First-principles data

Q: What does HSE06+SOC give for holes in AlPSe2S2 in P222?
A: The thermoelectric power (TEP) at 600 K with doping of 1e+18 per cubic centimetre is 643 uV/K, the thermoelectric power (TEP) at 600 K with doping of 1e+19 per cubic centimetre is 445 uV/K, the thermoelectric power (TEP) at 600 K with doping of 1e+20 per cubic centimetre is 251 uV/K and the thermoelectric power (TEP) at 600 K with doping of 1e+21 per cubic centimetre is 77 uV/K.

Q: What does r2SCAN+SOC give for valence-band holes in ScNbIr2Sb2 in Pmn2_1, no. 31 (remark: The undoped crystal's own electrons and holes change the coefficient by 10 μV/K or more up to 10¹⁸ per cm³ at 600 K and up to 10¹⁹ at 900 K, and the second set's often at heavier doping and lower temperature too. Those values, of which some even have their sign reversed, hang on the gap, and on giving electrons and holes the same relaxation time. HSE06 gives these bands a gap of 0.94 eV)?
A: The thermoelectric power (TEP) at 600 K with doping of 1e+18 per cubic centimetre is 392 uV/K, the thermoelectric power (TEP) at 600 K with doping of 1e+19 per cubic centimetre is 380 uV/K, the thermoelectric power (TEP) at 600 K with doping of 1e+20 per cubic centimetre is 190 uV/K and the thermoelectric power (TEP) at 600 K with doping of 1e+21 per cubic centimetre is 56 uV/K.

Task: estimate the HSE06+SOC result for valence-band holes in K2Mg5Sn3 in I4/mmm, no. 139.
Answer: thermoelectric power (TEP) at 600 K with doping of 1e+18 per cubic centimetre -22 uV/K, thermoelectric power (TEP) at 600 K with doping of 1e+19 per cubic centimetre -21 uV/K and thermoelectric power (TEP) at 600 K with doping of 1e+21 per cubic centimetre 39 uV/K

Task: estimate the r2SCAN+SOC result for conduction electrons in Ca4P6N12S in I-43m, no. 217.
Answer: thermoelectric power (TEP) at 600 K with doping of 1e+18 per cubic centimetre -513 uV/K, thermoelectric power (TEP) at 600 K with doping of 1e+19 per cubic centimetre -318 uV/K, thermoelectric power (TEP) at 600 K with doping of 1e+20 per cubic centimetre -148 uV/K and thermoelectric power (TEP) at 600 K with doping of 1e+21 per cubic centimetre -88 uV/K

Q: What does HSE06+SOC give for conduction electrons in tetragonal LaOCl in P4/nmm, no. 129?
A: The thermoelectric power (TEP) at 600 K with doping of 1e+18 per cubic centimetre is -517 uV/K, the thermoelectric power (TEP) at 600 K with doping of 1e+19 per cubic centimetre is -321 uV/K and the thermoelectric power (TEP) at 600 K with doping of 1e+20 per cubic centimetre is -142 uV/K.

Q: What does HSE06+SOC give for valence-band holes in κ-AlF3?
A: The thermoelectric power (TEP) at 600 K with doping of 1e+18 per cubic centimetre is 814 uV/K, the thermoelectric power (TEP) at 600 K with doping of 1e+19 per cubic centimetre is 616 uV/K, the thermoelectric power (TEP) at 600 K with doping of 1e+20 per cubic centimetre is 418 uV/K and the thermoelectric power (TEP) at 600 K with doping of 1e+21 per cubic centimetre is 220 uV/K.

Q: What does HSE06+SOC give for valence-band holes in LiAsSe2 in Cc, no. 9?
A: The thermoelectric power (TEP) at 600 K with doping of 1e+18 per cubic centimetre is 666 uV/K, the thermoelectric power (TEP) at 600 K with doping of 1e+19 per cubic centimetre is 468 uV/K, the thermoelectric power (TEP) at 600 K with doping of 1e+20 per cubic centimetre is 275 uV/K and the thermoelectric power (TEP) at 600 K with doping of 1e+21 per cubic centimetre is 108 uV/K.

Task: estimate the HSE06+SOC result for holes in Ga2AlTe3 in C2/m.
Answer: thermoelectric power (TEP) at 600 K with doping of 1e+18 per cubic centimetre 581 uV/K, thermoelectric power (TEP) at 600 K with doping of 1e+19 per cubic centimetre 383 uV/K, thermoelectric power (TEP) at 600 K with doping of 1e+20 per cubic centimetre 191 uV/K and thermoelectric power (TEP) at 600 K with doping of 1e+21 per cubic centimetre 55 uV/K

Task: estimate the HSE06+SOC result for conduction electrons in Be2Si2As3P in C2, no. 5.
Answer: thermoelectric power (TEP) at 600 K with doping of 1e+18 per cubic centimetre -555 uV/K, thermoelectric power (TEP) at 600 K with doping of 1e+19 per cubic centimetre -360 uV/K, thermoelectric power (TEP) at 600 K with doping of 1e+20 per cubic centimetre -185 uV/K and thermoelectric power (TEP) at 600 K with doping of 1e+21 per cubic centimetre -70 uV/K

Q: What does r2SCAN+SOC give for holes in RbMo3Se3 in P63/m (remark: The undoped crystal's own electrons and holes change the coefficient by 10 μV/K or more up to 10²⁰ per cm³ at 300 K, up to 10²⁰ at 600 K and up to 10²⁰ at 900 K, and the second set's often at heavier doping and lower temperature too. Those values, of which some even have their sign reversed, hang on the gap, and on giving electrons and holes the same relaxation time. r2SCAN can close a real gap. HSE06 gives these bands no gap)?
A: The thermoelectric power (TEP) at 600 K with doping of 1e+18 per cubic centimetre is -2 uV/K, the thermoelectric power (TEP) at 600 K with doping of 1e+19 per cubic centimetre is -2 uV/K and the thermoelectric power (TEP) at 600 K with doping of 1e+20 per cubic centimetre is -1 uV/K.

Task: estimate the HSE06+SOC result for valence-band holes in RhPS4 in P-1, no. 2.
Answer: thermoelectric power (TEP) at 600 K with doping of 1e+18 per cubic centimetre 738 uV/K, thermoelectric power (TEP) at 600 K with doping of 1e+19 per cubic centimetre 539 uV/K, thermoelectric power (TEP) at 600 K with doping of 1e+20 per cubic centimetre 342 uV/K and thermoelectric power (TEP) at 600 K with doping of 1e+21 per cubic centimetre 155 uV/K

Task: estimate the HSE06+SOC result for conduction electrons in BaAg2SnSeS3 in P1, no. 1.
Answer: thermoelectric power (TEP) at 600 K with doping of 1e+18 per cubic centimetre -431 uV/K, thermoelectric power (TEP) at 600 K with doping of 1e+19 per cubic centimetre -239 uV/K and thermoelectric power (TEP) at 600 K with doping of 1e+20 per cubic centimetre -86 uV/K

Task: estimate the HSE06+SOC result for conduction electrons in Y2AgP2O in C2/m, no. 12.
Answer: thermoelectric power (TEP) at 600 K with doping of 1e+18 per cubic centimetre -125 uV/K, thermoelectric power (TEP) at 600 K with doping of 1e+19 per cubic centimetre -314 uV/K, thermoelectric power (TEP) at 600 K with doping of 1e+20 per cubic centimetre -153 uV/K and thermoelectric power (TEP) at 600 K with doping of 1e+21 per cubic centimetre -32 uV/K

Task: estimate the r2SCAN+SOC result for conduction electrons in KMgCl3 in P4/mbm, no. 127.
Answer: thermoelectric power (TEP) at 600 K with doping of 1e+18 per cubic centimetre -472 uV/K, thermoelectric power (TEP) at 600 K with doping of 1e+19 per cubic centimetre -277 uV/K and thermoelectric power (TEP) at 600 K with doping of 1e+20 per cubic centimetre -110 uV/K

Q: What does HSE06+SOC give for valence-band holes in SnP3O9 in P312, no. 149 (remark: The holes are so heavy that they may hop rather than move in bands, which the calculation assumes)?
A: The thermoelectric power (TEP) at 600 K with doping of 1e+18 per cubic centimetre is 730 uV/K, the thermoelectric power (TEP) at 600 K with doping of 1e+19 per cubic centimetre is 531 uV/K, the thermoelectric power (TEP) at 600 K with doping of 1e+20 per cubic centimetre is 331 uV/K and the thermoelectric power (TEP) at 600 K with doping of 1e+21 per cubic centimetre is 114 uV/K.

Task: estimate the r2SCAN+SOC result for conduction electrons in AlRhF6 in R-3, no. 148 (remark: The electrons are so heavy that they may hop rather than move in bands, which the calculation assumes).
Answer: thermoelectric power (TEP) at 600 K with doping of 1e+18 per cubic centimetre -850 uV/K, thermoelectric power (TEP) at 600 K with doping of 1e+19 per cubic centimetre -651 uV/K, thermoelectric power (TEP) at 600 K with doping of 1e+20 per cubic centimetre -453 uV/K and thermoelectric power (TEP) at 600 K with doping of 1e+21 per cubic centimetre -254 uV/K

Task: estimate the HSE06+SOC result for conduction electrons in K3PtH5 in P4/mbm, no. 127.
Answer: thermoelectric power (TEP) at 600 K with doping of 1e+18 per cubic centimetre -715 uV/K, thermoelectric power (TEP) at 600 K with doping of 1e+19 per cubic centimetre -516 uV/K, thermoelectric power (TEP) at 600 K with doping of 1e+20 per cubic centimetre -319 uV/K and thermoelectric power (TEP) at 600 K with doping of 1e+21 per cubic centimetre -128 uV/K

Q: What does HSE give for valence-band holes in TmAgTe2 in P-42_1m, no. 113?
A: The thermoelectric power (TEP) at 600 K with doping of 1e+18 per cubic centimetre is 476 uV/K, the thermoelectric power (TEP) at 600 K with doping of 1e+19 per cubic centimetre is 285 uV/K, the thermoelectric power (TEP) at 600 K with doping of 1e+20 per cubic centimetre is 141 uV/K and the thermoelectric power (TEP) at 600 K with doping of 1e+21 per cubic centimetre is 78 uV/K.

Task: estimate the r2SCAN+SOC result for conduction electrons in Cu2ScGaO4 in P-3m1, no. 164.
Answer: thermoelectric power (TEP) at 600 K with doping of 1e+18 per cubic centimetre -497 uV/K, thermoelectric power (TEP) at 600 K with doping of 1e+19 per cubic centimetre -301 uV/K and thermoelectric power (TEP) at 600 K with doping of 1e+20 per cubic centimetre -127 uV/K

Q: What does HSE06+SOC give for valence-band holes in Ba2HfSe4 in I4/mmm, no. 139?
A: The thermoelectric power (TEP) at 600 K with doping of 1e+18 per cubic centimetre is 699 uV/K, the thermoelectric power (TEP) at 600 K with doping of 1e+19 per cubic centimetre is 501 uV/K, the thermoelectric power (TEP) at 600 K with doping of 1e+20 per cubic centimetre is 307 uV/K and the thermoelectric power (TEP) at 600 K with doping of 1e+21 per cubic centimetre is 134 uV/K.

Task: estimate the r2SCAN+SOC result for electrons in BaAl2Ti2O8 in P-3 (remark: The electrons are so heavy that they may hop rather than move in bands, which the calculation assumes).
Answer: thermoelectric power (TEP) at 600 K with doping of 1e+18 per cubic centimetre -866 uV/K, thermoelectric power (TEP) at 600 K with doping of 1e+19 per cubic centimetre -667 uV/K, thermoelectric power (TEP) at 600 K with doping of 1e+20 per cubic centimetre -469 uV/K and thermoelectric power (TEP) at 600 K with doping of 1e+21 per cubic centimetre -269 uV/K

Task: estimate the HSE06+SOC result for conduction electrons in Ba2MgBiSb in Cmc2_1, no. 36.
Answer: thermoelectric power (TEP) at 600 K with doping of 1e+18 per cubic centimetre -491 uV/K, thermoelectric power (TEP) at 600 K with doping of 1e+19 per cubic centimetre -297 uV/K, thermoelectric power (TEP) at 600 K with doping of 1e+20 per cubic centimetre -126 uV/K and thermoelectric power (TEP) at 600 K with doping of 1e+21 per cubic centimetre -50 uV/K

Q: What does HSE06+SOC give for conduction electrons in Zn(NO3)2 in R-3, no. 148 (remark: The electrons are so heavy that they may hop rather than move in bands, which the calculation assumes)?
A: The thermoelectric power (TEP) at 600 K with doping of 1e+18 per cubic centimetre is -823 uV/K, the thermoelectric power (TEP) at 600 K with doping of 1e+19 per cubic centimetre is -624 uV/K, the thermoelectric power (TEP) at 600 K with doping of 1e+20 per cubic centimetre is -426 uV/K and the thermoelectric power (TEP) at 600 K with doping of 1e+21 per cubic centimetre is -230 uV/K.

Q: What does HSE06+SOC give for valence-band holes in YPtGe2 in Immm, no. 71?
A: The thermoelectric power (TEP) at 600 K with doping of 1e+18 per cubic centimetre is 8 uV/K, the thermoelectric power (TEP) at 600 K with doping of 1e+19 per cubic centimetre is 8 uV/K, the thermoelectric power (TEP) at 600 K with doping of 1e+20 per cubic centimetre is 8 uV/K and the thermoelectric power (TEP) at 600 K with doping of 1e+21 per cubic centimetre is 10 uV/K.